First-principles data

formula; space group; case; measured; functional; remark; result
LaYPd4; F-43m, cubic; -; -; DFT-r2SCAN; -; "C_abs/V of a small sphere in water (400–700 nm) 15 μm²/μm³; C_abs/V of a small sphere in water (700–1350 nm) 4.3 μm²/μm³"
chalcopyrite CuInS2; I-42d, tetragonal; Fe_In, 1 out of 8; -; SOGGA11; doubtful: the moment doesn't fit the electron count, so bands are partly filled on this k-mesh; "net spin magnetisation per cell 4.858 Bohr magnetons; largest atomic spin magnetic moment 3.381 Bohr magnetons"
YBiOS2; P4/nmm, tetragonal; T/K = 600; -; r2SCAN+rVV10; -; "median speed of the phonons responsible for heat conduction along the easiest heat-flow direction 2.3 km/s; κ-weighted median phonon lifetime for transport along the most conductive direction 1.5 ps"
Rb2LiIrH6; P-3m1, trigonal; -; -; r2SCAN shifted to the HSE06 gap; -; "refractive index in the long-wavelength limit 1.75; ε_inf 3.07; index of refraction n for 589 nm light 1.79; Δn(λ → ∞) 0.033; refractive-index anisotropy at 589 nm 0.039; ν_d 30"
sulvanite-type Cu3TaS4; -; W_Ta; -; DD-RSH-CAM; -; "charge-state transition level (0/1+) referenced to the VBM 1.94 eV; charge-state transition level (0/1+) under the CBM 1.66 eV; charge-state transition level (1-/0) referenced to the VBM 2.97 eV; charge-state transition level (1-/0) under the CBM 0.63 eV"
L10 NiCu; -; -; Cu0.5Ni0.5 (alloy, Fm-3m): Young's modulus 200 GPa (film, homogeneous annealed foil, (111) texture, in-plane, microtensile test); DFT-r2SCAN; -; "shear modulus 71 GPa; E 189 GPa"
Y6AsP3Se2; C2/m, monoclinic; -; -; DFT-r2SCAN; -; Fermi-level density of states 0.28 per eV per atom
Rb2Np2ZrS6; C2/m; -; -; r2SCAN+rVV10; -; "m_h* (∥ b) 0.57 m_e; hole eff. mass (a direction) 0.65 m_e"
ordered MnGe0.5Si0.5; P21, monoclinic; -; -; DFT-PBEsol; -; "density ρ 7.40 g/cm^3; decomposition energy (negative if stable) 21 meV per atom; density of states at the Fermi level 0.57 per eV per atom"
ZrNiRhCu; Pmmm, orthorhombic; -; -; DFT-r2SCAN; -; "mean Zr Bader volume 12.2 Å³; mean Ni Bader volume 13.5 Å³; mean Rh Bader volume 17.6 Å³; mean Cu Bader volume 12.8 Å³"
Sr2MgPt; R3m; -; -; r2SCAN+rVV10; -; enthalpy of formation -0.5 eV per atom
Ba2Al7Ge; P-4m2, tetragonal; -; -; DFT-r2SCAN; -; average volume per atom 24 Å³/atom